crystal & symmetry & case & theory & remark & result \\
\hline
rhombohedral Mn$_2$Pb$_3$Se$_2$Te$_3$ & #160 & - & r2SCAN+rVV10 & not the ground state & magnetization M 1.00 μB per atom \\
Ruddlesden–Popper Sr$_3$V$_2$O$_7$ & #139 & - & r2SCAN+U & - & formation enthalpy -2.98 eV atom⁻¹ \\
Li4Sr3CaGa2Al2N8 & P-1 & - & r²SCAN & - & calculated direct gap E$_g$^dir 2.89 eV \\
trigonal LiNbO$_3$ & - & Nb 3d photoelectron line, reference: niobium, in space group 229 & r²SCAN & - & VBM-referenced binding energy (BE) 204.35 eV; core-electron binding energy shift (ΔCEBE) 2.05 eV; initial-state shift 0.20 eV; final-state screening contribution to the chemical shift 1.85 eV \\
monoclinic Tl$_2$AgNpBr$_8$ & #10 & - & HSE & - & calculated energy gap 0.00 eV \\
rhombohedral Ag$_8$TeBr$_6$ & #148 & - & r2SCAN+rVV10 & - & calculated energy gap 0.62 eV \\
monoclinic NHS$_2$O$_4$F$_2$ & #4 & - & HSE & - & calculated energy gap 8.19 eV \\
orthorhombic Ca$_2$LaIr$_2$ & #71 & - & r²SCAN & - & wavelength of the reflectance dip 670 nm; reflectance R(λ$_{dip}$) 48 % \\
rhombohedral Ba$_3$U$_4$N$_9$ & #166 & - & r²SCAN & - & J$_s$ 0.13 T; spin polarization at the Fermi level 100 % \\
triclinic C$_8$H$_{10}$CuN$_8$O$_6$ & #2 & - & r2SCAN+rVV10 & - & electron effective mass for density of states calculations 16 mₑ; effective density of states for electrons at T = 300 K 1.6e+21 per cm³; energy of the next same-spin conduction band above the lowest conduction band 1.48 eV; energy separation to the opposite-spin conduction band minimum 1.48 eV; valence-band hole effective mass 39 mₑ; density of states effective mass of holes 13 mₑ \\
hexagonal ScMn$_6$Ga$_2$Ge$_4$ & #187 & - & r²SCAN & - & log-log slope of magnetic moment versus volume 1.30; incompressibility K 88.5 GPa \\
monoclinic C$_4$H$_3$RuO$_4$P & #9 & - & HSE06+D3 & - & mean Ru-site bond distance (CN = 4) 1.916 Å \\
α-MnS & Fm-3m & - & r²SCAN & - & energy offset ΔE to the next same-spin valence band 0.00 eV \\
FrCuCl6 & P-1 & - & r2SCAN+rVV10 & - & conduction-band effective mass 6.80 mₑ \\
triclinic KSbSe$_2$ & #2 & cell and ions relaxed in r2SCAN+rVV10 & evGW0 & - & calculated direct gap E$_g$^dir 2.63 eV \\
Sc2Cd2C & R-3m & - & r²SCAN & - & 3d-projected local density of states at the Fermi level per eV per scandium atom 0.82; 4d-projected local density of states at the Fermi level per eV per cadmium atom 0.006; 2p-projected local density of states at the Fermi level per eV per carbon atom 0.061 \\
trigonal Zr$_4$CP$_2$N & #164 & - & r²SCAN & metallic, and in good metals electrons carry most of the heat & Pugh ratio (K/G) 1.49; longitudinal elastic wave velocity (v$_l$) 7.60 km/s; shear-wave speed c$_s$ 4.52 km/s; average sound velocity 5.01 km/s; θ$_{Debye}$ 598 K; amorphous limit of the lattice thermal conductivity 1.5 W/mK \\
orthorhombic CoNi(210) & #57 & - & r²SCAN & - & surface energy per unit area 2.37 J m-2 \\
KMnSb & P4/nmm & - & r2SCAN+rVV10 & - & average net Bader charge per K atom 0.74 e; average net Bader charge per Mn atom 0.68 e; average net Bader charge per Sb atom -1.42 e \\
rhombohedral YOCl & - & T = 300 K & r2SCAN+rVV10 & - & lattice thermal conductivity (k$_L$) 13 W/mK; lattice thermal conductivity κ$_l$ in the absence of isotopic disorder 14 W/mK; phonon thermal conductivity for a grain size of 100 nm 8.2 W/mK; thermal diffusivity α (lattice only) 7.3 mm²/s; C$_V$/V 1.85 MJ/(m³ K); anharmonic phonon linewidth as a percentage of phonon frequency (weighted by heat capacity) 1.2 \\
orthorhombic Zn$_2$HfO$_4$(010) & #55 & thickness t = 4.8 Å & HSE & - & E$_{vac}$ − E$_{VBM}$ 6.86 eV \\
Ag3O & P-31m & - & r²SCAN & - & 4d-projected local density of states at the Fermi level per eV per silver atom 0.064; 2p-projected local density of states at the Fermi level per eV per oxygen atom 0.24 \\
monoclinic Na$_2$Zn$_3$(SeO$_3$)$_4$ & #15 & - & r2SCAN + SOC & - & r2SCAN band gap with spin-orbit coupling 4.09 eV \\
rock-salt SrTe & Fm-3m & Y on Sr's site & r2SCAN+rVV10 with HSE06 band edges & further charges may be stable & number of unpaired spins in charge state +1 0.00; number of unpaired spins in charge state 0 1 \\
Sc2PtAuGe2 & P3m1 & - & r²SCAN & - & density of states at the Fermi level 0.28 per eV per atom \\
La12Ni6Ga & Im-3 & - & r²SCAN & - & unscreened Drude plasma energy 2.13 eV; energy of the lowest plasmon mode 10.94 eV; plasmonic quality factor −ε$_1$/ε$_2$ at 633 nm 0.40; fraction of incident sunlight absorbed by an opaque specimen 37 %; visible light transmittance of a 10 nm film 26 %; mean imaginary part of the interband dielectric function from 800 to 2500 nm 51 \\
trigonal PNS & #145 & - & DSH & - & calculated energy gap 4.20 eV \\
calcite-type AlBO3 & R-3c & - & HSE & - & clamped-ion dielectric permittivity ε(∞) 3.01; optical refractive index 1.73; birefringence Δn 0.074; normal-incidence reflectance below the band gap 0.072; electronic part of the polarisability (α$_{el}$) 3.79 Å³ per formula unit \\
Al$_{0.875}$In$_{0.125}$Sb/InAs interface grown on GaSb(001) & - & - & HSE06 + SOC & - & ΔE$_c$ (second layer relative to the first layer) -1.393 eV; ΔE$_v$ (first layer relative to the second layer) 0.304 eV; calculated band gap of the first layer 1.352 eV; calculated band gap of the second layer 0.263 eV \\
ZnTe & - & nitrogen-vacancy pair (NTe–VZn) & HSE & N_Te–v_Zn(+1) can rearrange into a lower defect; the host may rearrange around N_Te–v_Zn(+1); N_Te–v_Zn can rearrange into a lower defect & ε(+1/0) − E$_v$ 0.24 eV; E$_c$ − ε(+1/0) 2.00 eV \\
rhombohedral ScZr$_2$Fe$_9$ & #166 & - & r²SCAN & - & shortest Fe–Fe distance 2.44 Å; Zr–Fe nearest-neighbor distance 2.86 Å; Sc–Fe nearest-neighbor distance 2.88 Å \\
tetragonal BaZn$_2$Hf$_2$O$_7$ & #139 & - & r²SCAN & - & Ba 5p electron count per atom (filled states) 5.9; band center ε_5p − E$_{VBM}$ of occupied Ba states -10.97 eV; Zn 3d electron count per atom (filled states) 9.9; band center ε_3d − E$_{VBM}$ of occupied Zn states -4.85 eV; Hf 5d electron count per atom (filled states) 1.8; band center ε_5d − E$_{VBM}$ of occupied Hf states -3.36 eV \\